crystal & space group & theory & result \\
\hline
Au$_5$Zn$_3$ & P4/mmm, No. 123 & r2SCAN & conventional cell volume (8 atoms) 128.9 Å³ \\
AgIn & P$\bar{6}$m2, No. 187 & PBE+D3 & cell volume (Z = 1) 41.03 Å³ \\
La$_2$FeAlO$_6$ & R$\bar{3}$, No. 148 & r²SCAN+U & cell volume V (hexagonal axes) 347.1 Å³; number of atoms in the cell 30 \\
matteuccite (NaH$_3$SO$_5$) & - & r²SCAN+D4 & conventional cell volume 418.2 Å³; number of atoms in the cell 40; volume per atom 10.45 Å³ \\
V$_4$N$_3$ & I4/mmm, No. 139 & MS-B86bl & unit cell volume (14 atoms) 132.4 Å³ \\
Mg$_2$Zn$_2$SSe$_3$ & P$\bar{4}$2$_1$m, No. 113 & LDA & cell volume V 362.0 Å³; number of formula units Z 2 \\
CaAl$_2$Sb$_2$O$_7$ & R32, No. 155 & r2SCAN & unit cell volume (hexagonal axes) 546.5 Å³; number of formula units Z 3 \\
BaFe$_2$SnO$_6$ & R3, No. 146 & SevenNet-0 (machine-learned potential) & cell volume V (hexagonal axes, Z = 3) 389.5 Å³; volume per atom 12.98 Å³ \\
MgCu2-type SrAl2 & Fd-3m & r2SCAN & cell volume 563.8 Å³; number of atoms in the cell 24; volume per atom 23.49 Å³ \\
GaAlSbAs & P1, No. 1 & SevenNet-l3i5 (machine-learned potential) & cell volume V 107.7 Å³; number of formula units Z 1 \\
manganese hydrazinium sulfate (Mn(N$_2$H$_5$)$_2$(SO$_4$)$_2$) & P$\bar{1}$, No. 2 & r²SCAN+U+rVV10 & unit cell volume (25 atoms) 217.5 Å³; volume per atom 8.700 Å³ \\
rubidium hexafluororuthenate(V) (RbRuF$_6$) & R$\bar{3}$m, No. 166 & HSE06 & unit cell volume (hexagonal axes) 416.8 Å³; number of formula units Z 3; volume per atom 17.37 Å³ \\
cadmium carbodiimide (CdCN$_2$) & R$\bar{3}$m, No. 166 & r²SCAN+rVV10 & unit cell volume (hexagonal axes) 156.1 Å³; number of formula units Z 3 \\
TbScGe$_2$O$_7$ & C2, No. 5 & r2SCAN & unit cell volume 289.1 Å³; number of atoms in the cell 22 \\
Mo$_2$S$_2$SeTe & P3m1, No. 156 & rev-vdW-DF2 & volume of the conventional unit cell 121.5 Å³; number of atoms in the cell 6; volume per atom 20.24 Å³ \\
gamma-Ca2SiO4 & Pnma & HSE06 & cell volume (Z = 4) 385.8 Å³ \\